First-principles data

Calculations on CdCl2-type cadmium bromide (temperature: 300 K) with r²SCAN+rVV10 yield a κ_L along a of 2.5 W/m·K, a b-direction phonon thermal conductivity k_ph of 2.5 W/m·K and a κ_lat (c axis) of 0.83 W/m·K.

With r²SCAN+U, we obtain for MnTi(BO₃)₂ [R3̄] (temperature: 300 K) a κ_L along a of 10 W/m·K, a b-direction phonon thermal conductivity k_ph of 10 W/m·K and a κ_lat (c axis) of 7.5 W/m·K.

With r²SCAN+rVV10, we obtain for CrSbS₄ [C2/m] (temperature: 600 K) a κ_L along a of 1.5 W/m·K, a b-direction phonon thermal conductivity k_ph of 14 W/m·K and a κ_lat (c axis) of 11 W/m·K.

With DFT-r2SCAN, we obtain for GaAl₇O₁₂ [R3̄] (temperature: 600 K) a lattice component of thermal conductivity (κ_l) of 9.1 W/m·K, a monoisotopic lattice thermal conductivity of 9.1 W/m·K, a phonon thermal conductivity κ_ph in grains of size 100 nm of 6.6 W/m·K, a phonon thermal diffusivity D_ph of 2.1 mm²/s, a volumetric heat capacity at constant volume of 4.24 MJ/(m³ K) and a heat-capacity-weighted phonon–phonon linewidth in per cent of frequency of 2.1.

Calculations on γ-copper molybdate (temperature: 600 K) with DFT-r2SCAN yield a lattice component of thermal conductivity (κ_l) of 1.7 W/m·K, a monoisotopic lattice thermal conductivity of 1.7 W/m·K, a phonon thermal conductivity κ_ph in grains of size 100 nm of 1.6 W/m·K, a phonon thermal diffusivity D_ph of 0.58 mm²/s, a volumetric heat capacity at constant volume of 2.98 MJ/(m³ K) and a heat-capacity-weighted phonon–phonon linewidth in per cent of frequency of 6.9.

Calculations on MnP2O6 [C2/c] (at 600 K) with r²SCAN+U yield a κ_L along a of 1.6 W/m·K, a b-direction phonon thermal conductivity k_ph of 1.4 W/m·K and a κ_lat (c axis) of 4.3 W/m·K.

With r²SCAN+U, we obtain for KCrV₂O₇ [P2/c] (temperature: 600 K) a lattice component of thermal conductivity (κ_l) of 2.2 W/m·K, a monoisotopic lattice thermal conductivity of 2.2 W/m·K, a phonon thermal conductivity κ_ph in grains of size 100 nm of 2.0 W/m·K, a phonon thermal diffusivity D_ph of 0.69 mm²/s, a volumetric heat capacity at constant volume of 3.13 MJ/(m³ K) and a heat-capacity-weighted phonon–phonon linewidth in per cent of frequency of 4.0.

Calculations on FeCrF₆ [R3̄] (temperature: 600 K) with r²SCAN+U yield a lattice component of thermal conductivity (κ_l) of 4.9 W/m·K, a monoisotopic lattice thermal conductivity of 4.9 W/m·K, a phonon thermal conductivity κ_ph in grains of size 100 nm of 4.2 W/m·K, a phonon thermal diffusivity D_ph of 1.5 mm²/s, a volumetric heat capacity at constant volume of 3.24 MJ/(m³ K) and a heat-capacity-weighted phonon–phonon linewidth in per cent of frequency of 4.4.